Calculated properties

Nb2V [I4/mmm], with the lattice vectors of VW2; LDA; density of states within about 0.2 eV of the Fermi energy: 1.335 states/eV per atom; mean carrier speed at the Fermi energy: 4.531 10⁵ m/s
Ga(SO4)F [C2/c]; r2SCAN; single-crystal elastic constant C44: 38.2 GPa; single-crystal elastic constant C55: 81.9 GPa; single-crystal elastic constant C66: 54.4 GPa; single-crystal elastic constant C15: -36.5 GPa; single-crystal elastic constant C25: 7.3 GPa; single-crystal elastic constant C35: 11.2 GPa
Ge4N6Sr11 [P4/nbm]; r2SCAN; ΔE_hull: 8 meV per atom; cohesive energy per atom: 3.80 eV per atom; ρ: 4.48 g/cm3
CrMnTaW [F-43m]; r2SCAN; shear elastic modulus: 132 GPa; Young's modulus: 342 GPa; Poisson's ratio (μ): 0.29; ρ: 14.1 g/cm3; bulk modulus (K): 276 GPa; elastic anisotropy index Aᵁ: 0.48